Computed values

Task: estimate the r2SCAN meta-GGA result for tetragonal Ti4VGa5 (P4/mmm).
Answer: average atomic basin volume of titanium from Bader analysis 11.9 Å3, average atomic basin volume of vanadium from Bader analysis 12.3 Å3 and average atomic basin volume of gallium from Bader analysis 18.5 Å3

Task: estimate the r2SCAN meta-GGA result for rhombohedral Sn4Ge3Pb2Si (R3m).
Answer: V/N 31 Å³ per atom

Task: estimate the PET-OMat-S (machine-learned potential) result for Al5P3Bi2 (R3m) (on the lattice of Al5P3Sb2).
Answer: lowest q = 0 optical phonon frequency ν_opt (minus sign if imaginary) 21.60 1/cm

Q: What does r2SCAN+U give for triclinic Lu2Co(SO4)2(TeO3)2 (P-1)?
A: The average second-order on-site IFC of Lu atoms is 231 N/m, the average second-order on-site IFC of Co atoms is 192 N/m, the average second-order on-site IFC of Te atoms is 490 N/m, the average second-order on-site IFC of S atoms is 1233 N/m and the average second-order on-site IFC of O atoms is 307 N/m.

Task: estimate the r2SCAN meta-GGA result for InAl3As4 (P-43m) (at 600 K).
Answer: cubic force at classical thermal amplitudes (% of harmonic) 23, four-phonon percentage of the total scattering rate of heat-carrying phonons 22 and percentage of κ_lat carried by phonon coherences 1

Q: What does r2SCAN meta-GGA give for tetragonal Y2Au3Al4Ge (P-4m2)?
A: The ΔHf is -0.7 eV atom⁻¹.

Task: estimate the r2SCAN meta-GGA result for orthorhombic Y3ScGa2 (Ibam).
Answer: magnetization M 0.4 μ_B/atom

Q: What does r2SCAN+U give for double perovskite Ca2CoWO6 (at 600 K)?
A: The lattice contribution to the thermal conductivity parallel to a is 2.6 W/m-K, the phonon thermal conductivity along b is 2.5 W/m-K and the κ_lat (c axis) is 2.7 W/m-K.

Q: What does r2SCAN meta-GGA give for V(Si)⁰ (next to 1 Ni, 3 Si and 3 Ti) in trigonal TiNi2Si6 (P-3m1) (36-atom cell)?
A: The average outward displacement of the defect's nearest neighbors is 0.009 Å and the maximum atomic displacement in the host lattice is 0.089 Å.

Task: estimate the r2SCAN meta-GGA result for tetragonal Ca2Pt3GaGe4 (P-4m2).
Answer: average net Bader charge per Ca atom 1.44 e, average net Bader charge per Pt atom -1.23 e, average net Bader charge per Ga atom 0.25 e and average net Bader charge per Ge atom 0.14 e

Task: estimate the r2SCAN meta-GGA result for tetragonal Ba2TmCu3O6(1 0 3) (P4/mmm) (top layer O, then O and O).
Answer: vacuum work function 4.2 eV

Q: What does r2SCAN + spin-orbit coupling give for electron transport in monoclinic RbAg3S2 (C2/m) (remark: The undoped crystal's own electrons and holes change the coefficient by 10 μV/K or more up to 10¹⁸ per cm³ at 600 K and up to 10¹⁹ at 900 K, and the second set's often at heavier doping and lower temperature too. Those values hang on the gap, and on giving electrons and holes the same relaxation time. r2SCAN usually makes a gap too narrow. HSE06 gives these bands a gap of 1.15 eV)?
A: The 900 K Seebeck coefficient when doped to 1e+18 carriers per cubic centimeter is -230 μV K⁻¹, the 900 K Seebeck coefficient when doped to 1e+19 carriers per cubic centimeter is -266 μV K⁻¹ and the 900 K Seebeck coefficient when doped to 1e+20 carriers per cubic centimeter is -121 μV K⁻¹.

Task: estimate the r2SCAN meta-GGA result for orthorhombic MgPd5 (Cmmm).
Answer: Fermi-level density of states 1.01 per eV per atom

Task: estimate the HSE06 with r2SCAN's spin-orbit shift result for a vertical HfSSe/molybdenum diselenide heterostructure of monolayers.
Answer: calculated bandgap of the bottom layer 1.795 eV and calculated bandgap of the top layer 1.411 eV

Task: estimate the r2SCAN meta-GGA result for the (110) surface of Mg5Ga2 (Ibam) (ending in Mg over Ga).
Answer: E_surf 0.8 J m⁻²

Task: estimate the WC result for tetragonal WCo2Al (P4/mmm).
Answer: electronic DOS in a window of about ±0.2 eV centered on the Fermi energy 0.455 states/eV per atom and Fermi-surface average of vF 3.969 10⁵ m/s